First-principles data

## NiCo5HfGe6 in No. 35
WC results
remark: doubtful: the result may owe much to the strain of another method's geometry; another spin order may be lower
net magnetic moment: 0.53 μB/formula unit

## Ti8Li5O16 in No. 166
r²SCAN results
remark: the magnetic order is undecided
net magnetic moment: 2.27 μB/formula unit

## Al4Ni2CoFeIr4Zr4 in No. 121
PBEsol results
remark: another spin order may be lower
net magnetic moment: 1.58 μB/formula unit

## Rh2CrTe4 in No. 12
PBEsol results
remark: other calculations of this phase find no net moment
net magnetic moment: 3.12 μB/formula unit

## Al2Ni2Ca in No. 139
PBEsol results
net magnetic moment: 0.00 μB/formula unit

## columbite-type V2ZnO6
r2SCAN+rVV10 results
net magnetic moment: 0.00 μB/formula unit

## AlZr3Si2Se2S in Pmmn
r²SCAN results
net magnetic moment: 0.00 μB/formula unit

## CrMnGd2O6 in No. 14
r2SCAN+U results
net magnetic moment: 7.0 μB/formula unit

## KZr2BO2 in P-3m1
r²SCAN results
net magnetic moment: 0.00 μB/formula unit

## K2FrAs in No. 225
PBEsol results
net magnetic moment: 0.00 μB/formula unit

## MoScN2 in No. 12
r²SCAN results
net magnetic moment: 0.00 μB/formula unit

## FeHfTaO6 in P-421m
PBE results
net magnetic moment: 0.00 μB/formula unit